Cu2MgO4 (R3m) was studied in r2SCAN, where its states at the Fermi level per eV per atom of its element (Cu 3d) equals 0.29 and its states at the Fermi level per eV per atom of its element (O 2p) equals 0.24.
Within r2SCAN, NbRhPdCu (No. 119) is found to have a mean Bader charge (Nb) of 1.43 e, a mean Bader charge (Rh) of -0.70 e, a mean Bader charge (Pd) of -0.64 e and a mean Bader charge (Cu) of -0.09 e.
Fe2Si (P-3m1) (+1% biaxial strain in the (0001) plane, other dimensions held) was studied in WC, where its net moment equals 0.67 μB per atom.
Within r2SCAN, Mo3Al2Si4 (No. 5) is found to have an electron-phonon coupling constant λ of 0.406 and an electrons' mean free path at 300 K of 4.887 nm.
The (100) face of Gd2GeO5 (No. 14) (terminated by 2 O, with Gd beneath) was studied in r2SCAN, where its outer atoms move out from slab middle (O) equals -0.03 Å.
Ag2B2SeTe3 (C2) was studied in r2SCAN, where its lowest optical phonon at the zone centre (negative if imaginary) equals 29.09 cm⁻¹, its mean electronic relative permittivity equals 9.799 and its long-wavelength refractive index (mean over directions) equals 3.130.
Within r2SCAN+rVV10, sulvanite Cu3NbTe4 (No. 215) is found to have a net moment of 0.00 μB per atom.
Within r2SCAN, Ti2CuAl3 (No. 166) is found to have a resistivity times mean free path along worst axis of 19.5 ×10⁻¹⁶ Ω m² and a spin polarisation of current of -41 %.
Fr2AgCmCl6 (Fm-3m) was studied in r2SCAN+rVV10, where its site moments (Cm) equals 6.65 μB.
ZnCr2SnO6 (R3) was studied in r2SCAN+U, where its gap slope with pressure equals 12.8 meV/GPa, its calculated gap slope with log volume equals -2.61 eV, its calculated least direct gap slope with log volume equals -2.61 eV, its log moment slope with log volume equals 0.17 and its hydrostatic bulk modulus equals 204 GPa.
BaPt2Al5 (Immm) was studied in r2SCAN, where its unscreened plasma energy of free electrons equals 4.77 eV, its least unscreened plasma energy over polarisations equals 3.96 eV, its lowest plasmon equals 13.15 eV, its plasmonic quality −ε1/ε2 at 633 nm equals 0.33, its sunlight absorbed by an opaque piece equals 41 % and its daylight through a 10 nm film equals 31 %.
LaCeBeN3 (No. 11) was studied in r2SCAN, where its mean Bader basin volume (La) equals 19.4 Å³, its mean Bader basin volume (Ce) equals 17.3 Å³, its mean Bader basin volume (Be) equals 1.6 Å³ and its mean Bader basin volume (N) equals 16.3 Å³.
A Cr substitutional on Fe in a sheet of Fe2Ga2S5 (1/8 substitution) was studied in r2SCAN (remark: not the ground state), where its net spin moment of the cell equals 26.47 μB and its largest spin moment on one atom equals 3.361 μB.
ZrSnPtSe6 (No. 156) (biaxial ε∥ = +2%, (0001) plane) was studied in rVV10, where its volume equals 25.4 Å³ per atom.
Within PBEsol, TiMnIrRu (No. 215) is found to have an energy relative to the F-43m order of 11.04 meV/atom, a Poisson's ratio (Hill average) of 0.308, a longitudinal speed of sound in a polycrystal of 5.581 km/s, a transverse speed of sound in a polycrystal of 2.940 km/s and an elastic Debye temperature of 407.8 K.
Within r2SCAN, BaTh(PO4)2 (C2/c) is found to have a mean longitudinal polar phonon of 45 meV.
Within rev-vdW-DF2, Zr2Pd4HgAu (No. 65) is found to have a density of states within about 0.4 eV of the Fermi level of 0.481 states/eV per atom.
Within r2SCAN+U, NiGaO3 (No. 2) is found to have a calculated band gap of 0.70 eV.
Within DD-r2SCANH with spin-orbit coupling, CdZnIn4Se4S4 (No. 216) is found to have a calculated band gap of 2.02 eV.
copper(I) iodide (110) [F-43m] covered by dimolybdenum boride (211) [I4/mcm] was studied in r2SCAN+rVV10 (remark: this method failed a lab check: work of separation), where its work of separation equals 1.83 J/m².
Rb2NaSnOF5 (No. 107) was studied in r2SCAN shifted to the HSE06 gap, where its refractive index at 589 nm (across c) equals 1.50 and its refractive index at 589 nm (along c) equals 1.54.
Within LDA, Ti2SSe3 (Pm) (+3% uniaxial strain along [100], other dimensions held) is found to have a calculated band gap of 0.00 eV.
Within PET-OMat-S (machine-learned potential), Zr2WRh (No. 123) is found to have a lowest optical phonon at the zone centre (negative if imaginary) of 116.4 cm⁻¹.
Within r2SCAN+U, Y2VO5 (No. 15) is found to have a rms displacement along one axis at 298 K (Y) of 0.076 Å, a rms displacement along one axis at 298 K (V) of 0.075 Å and a rms displacement along one axis at 298 K (O) of 0.096 Å.